HgMg2O4Zn in Amm2, orthorhombic, V_Mg^{0} center, supercell size: 32 atoms, reference: pure elements by MACE-MPA-0 (machine-learned potential) => defect formation enthalpy ΔHf 6.42 eV
Ba2BrH3 in P-3m1, trigonal by derived from HSE06, and from the study of doping limits (r2SCAN, against HSE06's band edges) => energy difference between the n-type and p-type doping limits 1.39 eV
orthorhombic indium(III) molybdate by DFT-r2SCAN => ρ 3.74 g cm⁻³, decomposition energy ΔEd (compound minus competing phases) -38 meV per atom, cohesion energy 5.32 eV atom⁻¹
RhPt in P4/mmm, (110) surface, 7.7 Å film by PET-OMAD-S (machine-learned potential) => surface energy 2.39 J m⁻²